{"formula": "ScFeCsS₃", "sg": "Cmcm, No. 63", "xc": "r²SCAN", "energy above hull [meV/atom]": 22, "cohesive energy [eV/atom]": 4.58, "density [g/cm³]": 3.65}